Q: What does RPBE give for a (201) slab of orthorhombic N$_{3}$OZr$_{4}$ (Cmmm, No. 65) (slab: large)?
A: The DFT-RPBE adsorption energy E$_{ads}$ of H is -0.36 eV.

Q: What does r2SCAN+U give for rhombohedral Mn$_{2}$O$_{8}$P$_{2}$Sr (R$\bar{3}$, No. 148)?
A: The specific heat capacity at constant volume c$_{V}$ (T = 298 K) is 0.582 J g⁻¹ K⁻¹.

Q: What does r2SCAN+rVV10 give for monoclinic Br$_{3}$NPuY (C2/m, No. 12)?
A: The total magnetic moment per atom is 0.00 μ_B/atom.

Task: estimate the r²SCAN result for monoclinic F$_{6}$K$_{2}$NaRu (P2$_{1}$/c, No. 14).
Answer: K-projected mean phonon frequency 111 1/cm, Na-projected mean phonon frequency 238 1/cm, Ru-projected mean phonon frequency 250 1/cm and F-projected mean phonon frequency 270 1/cm

Q: What does SevenNet-0 (machine-learned potential) give for trigonal C$_{4}$HfSiTi$_{2}$ (P3m1, No. 156) (remark: doubtful: it relaxed to a cell whose proportions differ from the given one's by over 8%)?
A: The bulk modulus is 171 GPa.

Q: What does r2SCAN+rVV10 give for Hg2AlSbCl4 (Pbcn)?
A: The electric field gradient V$_{zz}$ at Al is -0.60 ×10²¹ V/m², the aluminum electric field gradient (EFG) asymmetry parameter is 0.41, the magnitude of e²qQ/h at the Al site is 2.12 MHz, the highest nuclear quadrupole resonance frequency of aluminum is 0.616 MHz, the electric field gradient V$_{zz}$ at Sb is 3.30 ×10²¹ V/m² and the antimony electric field gradient (EFG) asymmetry parameter is 0.66.

Q: What does GGA-PBEsol give for rhombohedral O$_{2}$PbV (R$\bar{3}$m, No. 166) (uniaxial strain ε = +1% along [11$\bar{2}$0])?
A: The lowest q = 0 optical phonon frequency ν$_{opt}$ (minus sign if imaginary) is 33.08 1/cm.

Task: estimate the r²SCAN result for Sr2PdCuAs4 (Amm2).
Answer: maximum ρλ over the transport axes 58.1 ×10⁻¹⁶ Ω m²

Q: What does r2SCAN+rVV10 give for monoclinic (NH$_{4}$)$_{2}$PO$_{3}$F·H$_{2}$O (P2$_{1}$/c, No. 14)?
A: The per-atom electron population of the occupied O(2p) states is 5.0, the O 2p-band center vs. VBM (occupied states) is -2.20 eV, the per-atom electron population of the occupied F(2p) states is 5.6 and the F 2p-band center vs. VBM (occupied states) is -4.88 eV.

Q: What does r²SCAN give for Ba3Sr3AuIn2 (P-62m)?
A: The per-atom electron population of the occupied Ba(5p) states is 6.0, the barycentre of the filled part of the Ba 5p band referenced to the Fermi energy is -14.34 eV, the per-atom electron population of the occupied Au(5d) states is 9.9, the barycentre of the filled part of the Au 5d band referenced to the Fermi energy is -4.44 eV, the per-atom electron population of the occupied In(5s) states is 1.7 and the barycentre of the filled part of the In 5s band referenced to the Fermi energy is -4.88 eV.

Task: estimate the r²SCAN result for hexagonal AsC$_{2}$SeTi$_{4}$ (P$\bar{6}$m2, No. 187).
Answer: D(E$_{F}$) 0.40 per eV per atom

Task: estimate the r2SCAN+rVV10 result for tetragonal Bi$_{2}$CuLa (P4/nmm, No. 129).
Answer: bulk modulus 65 GPa

Q: What does MACE-MPA-0 (machine-learned potential) give for orthorhombic CCuLa$_{2}$ (Immm, No. 71)?
A: The lowest q = 0 optical phonon frequency ν$_{opt}$ (minus sign if imaginary) is 58.37 1/cm.

Q: What does r²SCAN give for orthorhombic B$_{2}$Cr$_{2}$Ir (Cmcm, No. 63)?
A: The mean atomic volume is 9.9 Å³/atom.

Task: estimate the r2SCAN + SOC result for monoclinic C$_{8}$H$_{8}$Cl$_{2}$O$_{6}$ (P2$_{1}$/c, No. 14).
Answer: valence-band spin splitting 0.00 meV, k-linear spin-splitting coefficient of the valence band 0.00 eV Å, conduction-electron spin splitting 0.00 meV and conduction band spin splitting parameter α$_{c}$ 0.00 eV Å

Q: What does r2SCAN+U give for rhombohedral Mg$_{2}$MoNbO$_{6}$ (R3, No. 146) (at 300 kelvin)?
A: The 100 × F$_{cubic}$/F$_{harmonic}$ at classical thermal displacements is 15, the four-phonon scattering as a percentage of all scattering of heat-carrying phonons is 5 and the percentage of lattice thermal conductivity from wave-like tunnelling is 4.

Task: estimate the r²SCAN result for orthorhombic BaCaSi (Pnma, No. 62).
Answer: lattice parameter a 8.572 Å, lattice parameter b 5.078 Å, cell length c 9.116 Å, density 3.440 g/cm³, average distance from each atom to its closest neighbor 3.191 Å and closest atom–atom distance 3.092 Å

Q: What does HSE give for tetragonal Co$_{3}$Ga$_{4}$Mn (P4/mmm, No. 123)?
A: The DOS within ~0.2 eV of E$_{F}$ is 0.274 states/eV per atom, the spin polarization P close to the Fermi level is -25.39 % and the maximum local spin moment is 3.519 Bohr magnetons.

Q: What does r²SCAN give for a self-trapped hole (STH) in zinc blende GeSi (F$\bar{4}$3m, No. 216) (remark: no self-trapped carrier was found)?
A: The energy gain of the trapped state over the delocalized state is 0.00 eV.

Q: What does r2SCAN+U give for monoclinic Ca$_{2}$FeO$_{6}$Pt (P2$_{1}$/c, No. 14)?
A: The total magnetic moment per atom is 0.00 μ_B/atom.

Q: What does r²SCAN give for tetragonal In$_{2}$O$_{6}$Sr$_{3}$ (I4/mmm, No. 139)?
A: The computed bandgap energy is 1.45 eV.

Q: What does r²SCAN give for monoclinic PtSr$_{2}$Zn (P2$_{1}$/m, No. 11)?
A: The hyperbolic bandwidth is 0.00 eV and the interband ε$_{2}$ averaged over 800–2500 nm is 23.

Q: What does PET-OMat-S (machine-learned potential) give for trigonal Hg$_{5}$MgSe$_{2}$Te$_{4}$ (P3m1, No. 156) (remark: without LO-TO splitting)?
A: The top zone-centre optical mode is 250 1/cm.

Q: What does r²SCAN give for trigonal Ag$_{4}$Ca$_{3}$La$_{2}$ (P$\bar{3}$m1, No. 164)?
A: The local magnetic moment on La is 0.07 Bohr magnetons.

Task: estimate the r2SCAN+rVV10 result for Sr5Te4Se (I4/mmm).
Answer: mean atoms-in-molecules (AIM) basin volume for Sr 20.5 Å^3, mean atoms-in-molecules (AIM) basin volume for Te 52.3 Å^3 and mean atoms-in-molecules (AIM) basin volume for Se 46.2 Å^3

Task: estimate the GGA-PBEsol result for BaHN (Pnma).
Answer: Debye temperature (elastic) 233.0 K

Task: estimate the r2SCAN+rVV10 and r2SCAN result for BaSrTeS (R3m).
Answer: electron Fröhlich coupling constant 1.73, e⁻ polaron binding energy 46 meV, e⁻ polaron eff. mass 0.58 m0, hole Fröhlich parameter α$_{h}$ 2.14, E$_{b}$ (hole polaron) 57 meV and m* (hole polaron) 1.1 m0

Q: What does r²SCAN give for BaCaAuN (Cmcm)?
A: The elastic modulus c$_{44}$ is 30.0 GPa, the elastic modulus c$_{55}$ is 37.5 GPa and the elastic modulus c$_{66}$ is 23.6 GPa.

Q: What does r²SCAN give for cubic MoO$_{6}$Sr$_{2}$Zn (Fm$\bar{3}$m, No. 225) (remark: has imaginary modes; without LO-TO splitting)?
A: The top zone-centre optical mode is 841 1/cm.

Q: What does r2SCAN+U give for rhombohedral MnO$_{12}$Sc$_{6}$ (R$\bar{3}$, No. 148)?
A: The electron density-of-states effective mass is 0.89 m0, the conduction band effective density of states N$_{c}$ at room temperature is 2.1e+19 cm^-3, the spacing of the two lowest conduction bands in the spin channel of the CBM is 0.19 eV, the separation between the spin-up and spin-down conduction band minima is 2.78 eV, the hole effective mass is 4.0 m0 and the hole DOS effective mass is 6.9 m0.

Q: What does GGA-PBEsol give for Zr3Pd4Bi4 (I-42m)?
A: The bulk modulus is 103 GPa.

Task: estimate the r2SCAN+rVV10 result for monoclinic Ho$_{2}$Na$_{3}$SbSe$_{6}$ (C2/m, No. 12).
Answer: electron effective mass at 10° from c* 0.68 m0, electron m* at 10° relative to the a axis 0.94 m0 and m$_{e}$* along b 1.0 m0